Simulation summary

crystal  space group  method  net spin moment [Bohr magnetons per atom]
K1 Pt1 Rb1  F-43m  r2SCAN  0.00
Ba2 P2 Se6  P21/c  r2SCAN+rVV10  0.00